Computed values

compound  space group  functional  remark  result
6H-Ba3YRu2O9  -  r2SCAN meta-GGA  -  total magnetic moment 0.00 μB per formula unit
Rb8Mn4F19  No. 221  HSE06 hybrid DFT  -  magnetic moment per formula unit 7.00 μB
FrFe2Cl6  No. 5  r²SCAN+U+rVV10  -  total magnetic moment 0.00 μB per formula unit
CuF  I4/mmm  vdW-DF  -  net moment per formula unit 0.00 μB
Fe5In  No. 164  SOGGA11  another spin order may be lower  total spin moment 11.87 μB per formula unit
kesterite Ag2ZnSiS4  -  r2SCAN meta-GGA  -  magnetic moment 0.00 μB/formula unit
Li3YV4O12  No. 1  PBE+U  another spin order may be lower  total magnetic moment per formula unit 2.0 μB
Bi2FeO5  No. 1  r²SCAN+U+rVV10  -  net moment per formula unit 0.00 μB
FeCoGaAl  No. 47  r2SCAN meta-GGA  -  net magnetic moment 0.8 μB per formula unit
Rb2Be2O3  No. 199  HSE06 hybrid DFT  -  magnetic moment 0.00 μB per formula unit
Ca3FeIrO6  No. 167  r2SCAN meta-GGA  -  total magnetic moment 0.00 μB per formula unit
In2MnZr2S6  C2/m  HISS  not the ground state  total spin moment 5.00 μB/formula unit